First-principles data

Crystal, Symmetry, Theory, R(450 nm) [%], R(550 nm) [%], R(633 nm) [%], R(650 nm) [%]
Co1 La3 Zn1, C2/m, r2SCAN, 59, 61, 58, 58